DFT results

Calculations on Cs2KTlO3 in C2/m with r2SCAN+rVV10 yield an electron effective mass for density of states calculations of 0.51 m0, an effective density of states at the conduction band edge at room temperature of 9.2e+18 cm^-3, an energy separation to the next conduction band of 1.48 eV, a hole mass of 7.5 m0, a density-of-states mass md* for holes of 11 m0 and a NV (300 K) of 9.8e+20 cm^-3. With r2SCAN+rVV10, we obtain for tetragonal AgLa₅Te₈ in I-4 a me* (∥ ab) of 0.56 m0 and a conduction-band effective mass along c of 1.2 m0. With DFT (r2SCAN), we obtain for Sc3SiS2 in Immm (remark: metallic, and in good metals electrons carry most of the heat) a Wiedemann–Franz estimate of κe at room temperature of 42 W/(m·K), a B/G of 1.43, a compressional wave velocity of 7.35 km s⁻¹, a vt of 4.43 km s⁻¹, an average speed of sound of 4.89 km s⁻¹, a Debye temperature θD of 549 K and a minimum phonon thermal conductivity of 1.3 W/(m·K). Calculations on monoclinic TaSbO₄ in Pc with r2SCAN with spin–orbit coupling yield a r2SCAN+SOC band gap of 2.68 eV. When TaSbO4 (phase not stated) is measured, the band gap is 3.7 eV (powder). Calculations on F incorporated on the Se sublattice (FSe) in tetragonal BeCu₂SiSe₄ in I-42m (defect formation energy minimized over growth conditions) with r2SCAN with HSE06 band edges yield an E_form at the VBM (q = +1) of 1.54 eV, an E_form at the VBM (q = -1) of 2.52 eV, an E_form at the VBM (q = -2) of 4.50 eV and an E_form at the VBM (q = -3) of 6.58 eV. With DFT (r2SCAN), we obtain for MgHfIrZn in F-43m a real part of the relative permittivity at 633 nm of 0.37 and an imaginary dielectric function ε2(633 nm) of 9.7. With DFT (r2SCAN), we obtain for monoclinic V₅Te₄ in C2/m (T = 600 K) a median free path of the heat carriers of 28 nm, a median vg of heat-carrying phonons of 2.3 km s⁻¹ and a median τ of heat-carrying phonons of 11 ps. Calculations on trigonal SnNbS₃Se in P3m1 with DFT (r2SCAN) yield a density of electronic states g(E) within roughly 0.2 eV on either side of the Fermi level of 0.376 states/eV per atom. With r2SCAN+rVV10, we obtain for triclinic SmNaCl₄ in P-1 a conduction-band effective mass of 1.80 m0. With DFT-PBEsol, we obtain for monoclinic AlSc₂YN₄ in Pm a minimum optical phonon frequency ω_min at the Γ point (imaginary modes negative) of 98.91 cm⁻¹, an average high-frequency dielectric constant of 6.731 and a polarization-averaged long-wavelength refractive index of 2.594. With DFT (r2SCAN), we obtain for Ta5Ru3 in Cmmm an elastic constant C44 of 144 GPa, an elastic constant C55 of 94.9 GPa and an elastic constant C66 of 96.2 GPa. Calculations on CoSn2 on ZnSe(001) with DFT (r2SCAN) yield an interface energy E_int of 0.52 J/m2. With DFT (r2SCAN), we obtain for monoclinic Nb₆Ta₂Zr in C2/m a Zr 4d contribution to N(EF) in states per eV per Zr atom of 1.20, a Ta 5d contribution to N(EF) in states per eV per Ta atom of 1.13 and a Nb 4d contribution to N(EF) in states per eV per Nb atom of 1.16. With DFT (r2SCAN), we obtain for orthorhombic CaO₃ in Aea2 (T = 300 K) a frequency at which the normalised accumulated lattice thermal conductivity for 100 nm crystallites reaches 50% of 88 cm⁻¹ and a frequency at which the normalised accumulated lattice thermal conductivity for 100 nm crystallites reaches 90% of 250 cm⁻¹. Calculations on melilite-type CuSr₂Si₂O₇ with DFT (r2SCAN) yield a frequency of the highest phonon mode of 1064 cm⁻¹, a maximum longitudinal phonon frequency at the Gamma point of 1064 cm⁻¹, an average phonon frequency of 406 cm⁻¹, a Debye temperature ΘD based on the mean phonon frequency ⟨ω⟩ of 779 K, a width of the largest phonon bandgap of 173 cm⁻¹ and a vibrational zero-point energy of 75.5 meV per atom. With r2SCAN shifted to the HSE06 gap, we obtain for triclinic AmSrBaSbO₆ in P-1 a long-wavelength index of refraction of 1.95, a clamped-ion dielectric permittivity ε(∞) of 3.81, a n(589 nm) of 2.02, a Δn(λ → ∞) of 0.020, a birefringence at 589 nm of 0.029 and an Abbe's number of 14. Calculations on monoclinic TcO₂ with DFT (r2SCAN) yield a dω/dP of the highest-frequency phonon of 5.0 cm-1/GPa, a Grüneisen parameter of the highest-frequency mode of 1.27 and a bulk modulus (K) of 197 GPa. Calculations on triclinic Al₂Be₂Si₂P₃N₃ in P1 with DFT-PBEsol (remark: doubtful: differences from other cells or methods may come from unequal k-meshes, smearings or other settings) yield an average high-frequency dielectric constant of 8.947. With r2SCAN+D3(BJ)-ATM, we obtain for neutral interstitial Sb (Sbᵢ) in hexagonal Zr₃Hf₂Sb₃ in P6₃/mcm (32-atom simulation cell, with respect to the elemental phases) a formation energy E_f of -1.4 eV. Calculations on monoclinic LaPb₂NaI₈ in P2/m with r2SCAN+rVV10 yield a volume of 43 Å³ per atom. Calculations on tetragonal ordered Mg₀.₂₅Hg₀.₂₅Zn₀.₅Se in I-42m with DFT-PBEsol yield a minimum optical phonon frequency ω_min at the Γ point (imaginary modes negative) of 41.33 cm⁻¹. Calculations on orthorhombic ordered Ba₀.₅Sr₀.₅Sn in Cmcm with DFT (r2SCAN) yield a total DOS at the Fermi energy calculated with SOC of 0.34 per eV per atom. Calculations on trigonal Mn₂FeC₆N₆ in P-31m (T = 300 K) with DFT (r2SCAN) yield a frequency at which the normalised accumulated lattice thermal conductivity for 100 nm crystallites reaches 50% of 71 cm⁻¹ and a frequency at which the normalised accumulated lattice thermal conductivity for 100 nm crystallites reaches 90% of 160 cm⁻¹. Calculations on tetragonal Ta₄BaO₆ in P4/mmm with DFT (r2SCAN) yield an absorption cross section per particle volume (C_abs/V) for a small sphere immersed in water, 400 to 700 nm of 17 μm²/μm³ and an absorption cross section per particle volume (C_abs/V) for a small sphere immersed in water, 700 to 1350 nm of 6.0 μm²/μm³. With DFT (r2SCAN), we obtain for Ti3AlC4 in Pm-3m a phonon energy at 50% accumulation of the 77 K electrical resistivity of 29 meV. With DFT (r2SCAN), we obtain for monoclinic K₃TmP₂O₈ in P2₁/m a specific heat at constant volume at 298 K of 0.528 J g⁻¹ K⁻¹. With PET-MAD-S 1.6+D3(BJ) (machine-learned potential), we obtain for monoclinic Se₂I in C2/m (remark: without LO-TO splitting) a highest-frequency Γ mode without LO–TO splitting of 228 cm⁻¹. Calculations on interstitial Ca (Caᵢ) in monoclinic Zr₃Ca₂O₈ in C2/m with r2SCAN with HSE06 band edges (remark: further charges may be stable) yield a zero-phonon line energy E_ZPL for capture of a hole by the defect with charge +1 of 4.46 eV, a structural relaxation energy after a defect of charge +1 captures a hole of 1.06 eV, a mean energy of the phonons coupled to hole capture by a centre of charge +1 of 63 meV, a Huang–Rhys factor (lower bound) for hole capture in the +1 charge state of 16.7, a crossing-point barrier for nonradiative multiphonon hole capture by the center in charge state +1 of 2.73 eV and an emission peak energy for radiative hole capture in charge state +1 of 3.40 eV. Calculations on triclinic Ca₈BaAsP₅ in P1 with DFT (r2SCAN) yield a longitudinal sound speed in the polycrystalline material of 5.195 km s⁻¹, a transverse elastic wave velocity in the polycrystal of 2.891 km s⁻¹ and a θD from the mean sound velocity of 314.1 K. Calculations on rhombohedral HgP₂ in R3m with DFT (r2SCAN) yield a one-dimensional √⟨u²⟩ for P at 0 K of 5.2 pm, a one-dimensional √⟨u²⟩ for P at room temperature of 10.5 pm, a one-dimensional √⟨u²⟩ for Hg at 0 K of 5.0 pm and a one-dimensional √⟨u²⟩ for Hg at room temperature of 19.5 pm. Calculations on tetragonal Os₂AcSi₂ in I4/mmm with DFT (r2SCAN) yield an Ac 6d contribution to N(EF) in states per eV per Ac atom of 0.37, an Ac 5f contribution to N(EF) in states per eV per Ac atom of 0.080, an Os 5d contribution to N(EF) in states per eV per Os atom of 0.38 and a Si 3p contribution to N(EF) in states per eV per Si atom of 0.12. With DFT (r2SCAN), we obtain for a neutral vacancy on the Al sublattice (VAl) in chalcopyrite AlAgTe₂ (Al-rich chemical potentials) a formation energy E_f of 3.4 eV.